DFT results

At the r²SCAN level, Fe2O(AsO4) [I41md, no. 109] shows a largest atomic magnetic moment of 3.71 μ_B.

At the r²SCAN level, Eu2CdPb [Fm-3m, no. 225] shows a largest atomic magnetic moment of 6.90 μ_B, a magnetisation μ0M of 1.33 T, an absolute DOS spin polarization at EF of 68 % and an energy of the lowest non-ferromagnetic order relative to the ferromagnetic state of 3 meV per magnetic atom.

At the r²SCAN level, EuCo2Ge2 [I4/mmm] shows a largest atomic magnetic moment of 6.72 μ_B, a magnetisation μ0M of 0.99 T, an absolute DOS spin polarization at EF of 47 % and an energy of the lowest non-ferromagnetic order relative to the ferromagnetic state of 0.0 meV per magnetic atom.

At the r²SCAN level, hexagonal MnNiGe shows a largest atomic magnetic moment of 3.76 μ_B, a magnetisation μ0M of 0.00 T, an absolute DOS spin polarization at EF of 0.0 % and an energy of the lowest non-ferromagnetic order relative to the ferromagnetic state of -15 meV per magnetic atom.

According to r2SCAN+U, RbCoO2 [I-42d, no. 122] has a largest atomic magnetic moment of 2.73 μ_B, a magnetisation μ0M of 0.00 T and an energy of the lowest non-ferromagnetic order relative to the ferromagnetic state of -289 meV per magnetic atom.

According to r2SCANh, CrAs2O7 [P1] has a largest atomic magnetic moment of 1.68 μ_B, a magnetisation μ0M of 0.20 T and an energy of the lowest non-ferromagnetic order relative to the ferromagnetic state of 0.0 meV per magnetic atom.

According to r2SCAN+rVV10, VMoS4 [P-6m2] (remark: the magnetic order is undecided) has a largest atomic magnetic moment of 0.90 μ_B, a magnetisation μ0M of 0.10 T, an absolute DOS spin polarization at EF of 56 % and an energy of the lowest non-ferromagnetic order relative to the ferromagnetic state of 0.0 meV per magnetic atom.

According to r²SCAN, Er3Sc [Pm-3m] (remark: 4f moments left out) has a largest atomic magnetic moment of 0.49 μ_B, a magnetisation μ0M of 0.00 T, an absolute DOS spin polarization at EF of 0.0 % and an energy of the lowest non-ferromagnetic order relative to the ferromagnetic state of -11 meV per magnetic atom.

At the r²SCAN level, half-Heusler UPtSn shows a largest atomic magnetic moment of 2.02 μ_B, a magnetisation μ0M of 0.00 T, an absolute DOS spin polarization at EF of 0.0 % and an energy of the lowest non-ferromagnetic order relative to the ferromagnetic state of -39 meV per magnetic atom.

According to r²SCAN, Mn2TaSn [Fm-3m, no. 225] has a largest atomic magnetic moment of 3.35 μ_B, a magnetisation μ0M of 0.96 T, an absolute DOS spin polarization at EF of 24 % and an energy of the lowest non-ferromagnetic order relative to the ferromagnetic state of 115 meV per magnetic atom.

At the GGA-PBE level, CoPd2 [Immm, no. 71] shows a largest atomic magnetic moment of 2.11 μ_B, a magnetisation μ0M of 0.74 T, an absolute DOS spin polarization at EF of 71 % and an energy of the lowest non-ferromagnetic order relative to the ferromagnetic state of 118 meV per magnetic atom.

At the r²SCAN level, Cu2MnSn [Fm-3m, no. 225] shows a largest atomic magnetic moment of 3.98 μ_B, a magnetisation μ0M of 0.81 T, an absolute DOS spin polarization at EF of 21 % and an energy of the lowest non-ferromagnetic order relative to the ferromagnetic state of 78 meV per magnetic atom. In experiments on Cu2MnSn (Fm-3m), the ordered moment is 4.1 μB (Heusler, for Mn) and the saturation moment per atom is 1.02 μB (printed as average moment per Mn atom).

At the r2SCAN+U level, K3CrF6 [R-3, no. 148] shows a largest atomic magnetic moment of 2.41 μ_B, a magnetisation μ0M of 0.21 T and an energy of the lowest non-ferromagnetic order relative to the ferromagnetic state of 0.0 meV per magnetic atom.

At the r²SCAN level, Mn3AlH [P4mm] shows a largest atomic magnetic moment of 2.68 μ_B, a magnetisation μ0M of 0.00 T, an absolute DOS spin polarization at EF of 0.0 % and an energy of the lowest non-ferromagnetic order relative to the ferromagnetic state of -58 meV per magnetic atom.

According to r²SCAN, NaMnAlAs2 [Pmm2] has a largest atomic magnetic moment of 3.88 μ_B, a magnetisation μ0M of 0.00 T and an energy of the lowest non-ferromagnetic order relative to the ferromagnetic state of -248.3 meV per magnetic atom.

At the r2SCAN+rVV10 level, NaAgFe2Se4 [Cm] shows a largest atomic magnetic moment of 3.44 μ_B, a magnetisation μ0M of 0.00 T and an energy of the lowest non-ferromagnetic order relative to the ferromagnetic state of -379.4 meV per magnetic atom.

According to r2SCAN+U, MnCr2O6 [P42/mnm] has a largest atomic magnetic moment of 2.70 μ_B, a magnetisation μ0M of 0.96 T, an absolute DOS spin polarization at EF of 100 % and an energy of the lowest non-ferromagnetic order relative to the ferromagnetic state of 36 meV per magnetic atom.

At the GGA-PBE level, Mn2Fe3ZnGe2 [R3m, no. 160] shows a largest atomic magnetic moment of 2.72 μ_B, a magnetisation μ0M of 0.17 T, an absolute DOS spin polarization at EF of 4 % and an energy of the lowest non-ferromagnetic order relative to the ferromagnetic state of -14 meV per magnetic atom.

According to r²SCAN, CaCoSiO4 [Pnma, no. 62] (remark: the magnetic order is undecided) has a largest atomic magnetic moment of 2.59 μ_B and a magnetisation μ0M of 0.41 T.

According to r²SCAN, Li2FeTeO6 [Pc, no. 7] has a largest atomic magnetic moment of 3.08 μ_B, a magnetisation μ0M of 0.00 T and an energy of the lowest non-ferromagnetic order relative to the ferromagnetic state of -19.2 meV per magnetic atom.

According to r2SCAN+rVV10, Ni4SiSe [I4/mmm, no. 139] (remark: the magnetic order is undecided) has a largest atomic magnetic moment of 0.15 μ_B, a magnetisation μ0M of 0.03 T, an absolute DOS spin polarization at EF of 2 % and an energy of the lowest non-ferromagnetic order relative to the ferromagnetic state of 1.2 meV per magnetic atom.

According to r²SCAN, Fe3NiBeSi3 [R3] has a largest atomic magnetic moment of 1.55 μ_B, a magnetisation μ0M of 0.57 T, an absolute DOS spin polarization at EF of 67 % and an energy of the lowest non-ferromagnetic order relative to the ferromagnetic state of 29 meV per magnetic atom.

According to r²SCAN, Li2RaEuH6 [P4/mmm, no. 123] has a largest atomic magnetic moment of 6.79 μ_B, a magnetisation μ0M of 0.67 T and an energy of the lowest non-ferromagnetic order relative to the ferromagnetic state of 1 meV per magnetic atom.

According to GGA-PBE, V2MnBC2 [Cmcm, no. 63] has a largest atomic magnetic moment of 0.92 μ_B, a magnetisation μ0M of 0.00 T, an absolute DOS spin polarization at EF of 0.0 % and an energy of the lowest non-ferromagnetic order relative to the ferromagnetic state of -15 meV per magnetic atom.

According to r²SCAN, FeCo2ZnC [C2/m, no. 12] (remark: the magnetic order is undecided) has a largest atomic magnetic moment of 2.20 μ_B, a magnetisation μ0M of 0.00 T, an absolute DOS spin polarization at EF of 0.0 % and an energy of the lowest non-ferromagnetic order relative to the ferromagnetic state of -2 meV per magnetic atom.

At the r2SCAN+rVV10 level, CsTi2As2H [P4/mmm] (remark: the magnetic order is undecided) shows a largest atomic magnetic moment of 0.27 μ_B, a magnetisation μ0M of 0.08 T, an absolute DOS spin polarization at EF of 56 % and an energy of the lowest non-ferromagnetic order relative to the ferromagnetic state of 0.0 meV per magnetic atom.

According to GGA-PBE, Ba2EuMg3Cu3 [Amm2, no. 38] has a largest atomic magnetic moment of 6.76 μ_B, a magnetisation μ0M of 0.35 T and an absolute DOS spin polarization at EF of 13 %.

At the r²SCAN level, NaNi3O6 [C2/m] (remark: the magnetic order is undecided) shows a largest atomic magnetic moment of 0.81 μ_B, a magnetisation μ0M of 0.00 T and an energy of the lowest non-ferromagnetic order relative to the ferromagnetic state of -1 meV per magnetic atom.

At the GGA-PBE level, MnFeAs [P-62m, no. 189] shows a largest atomic magnetic moment of 3.00 μ_B, a magnetisation μ0M of 1.32 T, an absolute DOS spin polarization at EF of 17 % and an energy of the lowest non-ferromagnetic order relative to the ferromagnetic state of 94 meV per magnetic atom. Experimentally, MnFeAs (tetragonal, P4/nmm) has an ordered moment of 3.6 μB (for Mn, 290 K).

According to r2SCAN+rVV10, CsMnFeS3 [C2221, no. 20] has a largest atomic magnetic moment of 3.55 μ_B, a magnetisation μ0M of 0.00 T and an energy of the lowest non-ferromagnetic order relative to the ferromagnetic state of -581 meV per magnetic atom.

At the r2SCAN+U level, GaV2O4 [I41/amd, no. 141] shows a largest atomic magnetic moment of 1.83 μ_B and an absolute DOS spin polarization at EF of 0.0 %.

According to r2SCAN+rVV10, NbI3 [Pmmn, no. 59] has a largest atomic magnetic moment of 0.58 μ_B, a magnetisation μ0M of 0.00 T and an energy of the lowest non-ferromagnetic order relative to the ferromagnetic state of -12 meV per magnetic atom.